| formula | symmetry | method | plasma frequency [eV] | RMS Fermi velocity [×10⁵ m/s] | figure of merit ρ0λ [×10⁻¹⁶ Ω m²] | ωp,min [eV] | largest intraband plasma frequency [eV] | best-axis ρλ [×10⁻¹⁶ Ω m²] |
|---|---|---|---|---|---|---|---|---|
| RhTiTe4 | C2/m, monoclinic | r2SCAN+rVV10 | 2.73 | 4.51 | 30.8 | 1.04 | 3.81 | 16.7 |